Simulation summary

According to r2SCAN+rVV10, Tl4TiSe4 in P2_1/c has a mean electron mass of 5.30 m_e.

At the hybrid DFT (HSE06) level, K3RhClF5 in Cm (remark: doubtful) shows a mean electron mass of 3.62 m_e.

At the r2SCAN+rVV10 level, Rb3Bi2NpS6 in C2/m shows a mean electron mass of 0.84 m_e.

According to r2SCAN+rVV10, C16H17BrN2O4 in P-1 has a mean electron mass of 11.00 m_e.

According to vdW-DF-cx, K2AuI3Br2 in P-1 (remark: doubtful) has a mean electron mass of 0.08 m_e.

According to r2SCAN+U+rVV10, C2H9Cl2NNiO4 in P21 has a mean electron mass of 26.00 m_e.

According to r2SCAN+rVV10, NaMgTeI in P3m1 has a mean electron mass of 0.23 m_e.

At the PBEsol+D3(BJ) level, ZnAl2S2TeSe in P1 (on the lattice of ZnGa2S2TeSe) shows a mean electron mass of 0.22 m_e.

According to r2SCAN+rVV10, Cd3SnBr8 in R-3m has a mean electron mass of 0.35 m_e.

At the DFT (r2SCAN) level, Rb2U3OsO12 in C2/m shows a mean electron mass of 16.00 m_e.

According to r2SCAN+rVV10, Ca3SnTe4 in P4/mmm has a mean electron mass of 0.18 m_e.

At the r2SCAN+D3(BJ) level, C18H10Cl2O2S2 in P-1 (at 4 GPa) (remark: doubtful) shows a mean electron mass of 4.29 m_e.